Calculated properties

## triclinic K6B2SbAsP2 (P1)
TASK results
hole effective mass (harmonic mean over directions): 1.541 mₑ

## CdTiSO6 (P-31c)
r²SCAN results
hole effective mass (harmonic mean over directions): 1.529 mₑ

## hexagonal CHI3 (P6_3), at 3 GPa
rVV10 results
hole effective mass (harmonic mean over directions): 0.561 mₑ

## trigonal Hf2SnSSe5 (P3m1), -2% biaxial strain in the (0001) plane
MGGAC results
hole effective mass (harmonic mean over directions): 0.317 mₑ

## tetragonal LuSi2NbO8 (I-4m2)
TM results
hole effective mass (harmonic mean over directions): 4.951 mₑ

## rhombohedral Ba3ZnSe4 (R-3c)
SG4 results
hole effective mass (harmonic mean over directions): 0.498 mₑ

## Rb4ZnCdPbSn (Cm)
GGA-PBEsol results
remark: doubtful: the gap is so narrow that the bands may be inverted
hole effective mass (harmonic mean over directions): 0.853 mₑ

## orthorhombic Al3BP3Sb (Amm2)
r²SCAN results
hole effective mass (harmonic mean over directions): 0.283 mₑ